tetragonal InTi3 (space group I4/mmm, no. 139) (uniaxial strain ε = +2% along [001]) was studied in HSE, where its lowest optical phonon at the zone centre (negative if imaginary) equals 22.77 cm⁻¹. Within MACE-MPA-0 (machine-learned potential), tetragonal Ni2YbSi2 (space group I4/mmm, no. 139) (+1.5% (100) biaxial strain, out-of-plane dimension fixed) is found to have a lowest optical phonon at the zone centre (negative if imaginary) of 120.9 cm⁻¹. Cu2HgPbS4 (space group I-42m) was studied in PET-OMAD-S (machine-learned potential), where its lowest optical phonon at the zone centre (negative if imaginary) equals 44.86 cm⁻¹. Within GGA-PBEsol, tetragonal Al4InSb5 (space group I-4m2, no. 119) (-2.4% (001) biaxial strain, out-of-plane dimension fixed) is found to have a lowest optical phonon at the zone centre (negative if imaginary) of 34.25 cm⁻¹. Within r²SCAN, orthorhombic Al2Ga2N3P (space group Cmm2, no. 35) ((001)-plane biaxial strain: +1.5%) is found to have a lowest optical phonon at the zone centre (negative if imaginary) of 164.3 cm⁻¹. Within GGA-PBEsol, Ti3VC2Ge2 (space group P3m1) is found to have a lowest optical phonon at the zone centre (negative if imaginary) of 101.2 cm⁻¹, a resistivity from phonons at 300 K (in the basal plane) of 25.25 μΩ cm, a resistivity from phonons at 300 K (along c) of 41.92 μΩ cm and an electrons' mean free path at 300 K of 5.178 nm. Within LDA, trigonal Sr2SeI2 (space group P-3m1, no. 164) (in the Sr2TeI2 lattice) is found to have a lowest optical phonon at the zone centre (negative if imaginary) of 43.43 cm⁻¹. Within HSE, tetragonal SnFe2Ge (space group P4/mmm, no. 123) is found to have a lowest optical phonon at the zone centre (negative if imaginary) of 78.72 cm⁻¹. Within HSE03, cubic Hf4N (space group Pm-3m, no. 221) (uniaxial strain ε = -2.25% along [001]) is found to have a lowest optical phonon at the zone centre (negative if imaginary) of 90.32 cm⁻¹. Within EAM (force field), tetragonal Cu8Ag (space group I4/mmm, no. 139) is found to have a lowest optical phonon at the zone centre (negative if imaginary) of 56.79 cm⁻¹. Within r²SCAN, triclinic Ga2ZnSTe2Se (space group P1, no. 1) is found to have a lowest optical phonon at the zone centre (negative if imaginary) of 67.25 cm⁻¹, a mean electronic relative permittivity of 7.577 and a long-wavelength refractive index (mean over directions) of 2.753. Within rVV10, triclinic NSe2O (space group P-1, no. 2) (at a pressure of 0.5 GPa) is found to have a lowest optical phonon at the zone centre (negative if imaginary) of 41.45 cm⁻¹. Within GGA-PBEsol, monoclinic In2ScGaN4 (space group Cm, no. 8) (+2% (100) biaxial strain, out-of-plane dimension fixed) is found to have a lowest optical phonon at the zone centre (negative if imaginary) of 41.63 cm⁻¹. Within HSE, orthorhombic In3Mo2Sb (space group Fmm2, no. 42) is found to have a lowest optical phonon at the zone centre (negative if imaginary) of 91.39 cm⁻¹. trigonal Cu3O (space group P-31m, no. 162) (at a pressure of 12 GPa) was studied in HISS, where its lowest optical phonon at the zone centre (negative if imaginary) equals 111.8 cm⁻¹. Within HISS, A15 PtV3 (space group Pm-3n, no. 223) is found to have a lowest optical phonon at the zone centre (negative if imaginary) of 47.86 cm⁻¹. Within SOGGA, monoclinic BiIn2SbSe4 (space group P2/m, no. 10) is found to have a lowest optical phonon at the zone centre (negative if imaginary) of 43.34 cm⁻¹. Within PET-OMat-S+D3(BJ) (machine-learned potential), Bi4SOSe2Cl4 (space group Cm) (+3% uniaxial strain along [001]) (remark: doubtful: it relaxed to a cell whose proportions differ from the given one's by over 8%) is found to have a lowest optical phonon at the zone centre (negative if imaginary) of 11.75 cm⁻¹. Within SevenNet-0 (machine-learned potential), rhombohedral AlGa2Ca4 (space group R-3m, no. 166) is found to have a lowest optical phonon at the zone centre (negative if imaginary) of 41.75 cm⁻¹. Within AM05, tetragonal AlMg (space group P4/mmm, no. 123) is found to have a lowest optical phonon at the zone centre (negative if imaginary) of 210.7 cm⁻¹. geikielite (MgTiO3) (space group R-3) (-3% uniaxial strain along [0001]) was studied in GGA-PBEsol, where its lowest optical phonon at the zone centre (negative if imaginary) equals 232.1 cm⁻¹, its mean lattice thermal conductivity at 300 K equals 13.04 W/(m K), its lattice thermal conductivity across the c axis at 300 K equals 13.49 W/(m K), its lattice thermal conductivity along the c axis at 300 K equals 12.16 W/(m K) and its mean lattice thermal conductivity at 300 K with a single isotope of each element equals 13.18 W/(m K). When unstrained MgTiO3 (R-3) is measured, the thermal conductivity is 7.53 W/(m K) (commercial dielectric ceramic grade) and the thermal conductivity is 6.7 W/(m K) (ceramic, 298 K, 1.7% porosity). Within HSE, hexagonal In2LiAuO4 (space group P-6m2, no. 187) (at a pressure of 4 GPa) is found to have a lowest optical phonon at the zone centre (negative if imaginary) of -138.3 cm⁻¹. tetragonal BeC2 (space group P42/mnm, no. 136) was studied in BEEF-vdW, where its lowest optical phonon at the zone centre (negative if imaginary) equals -435.9 cm⁻¹. trigonal Zr2Hf2P (space group P-3m1, no. 164) was studied in HSE, where its lowest optical phonon at the zone centre (negative if imaginary) equals 75.31 cm⁻¹.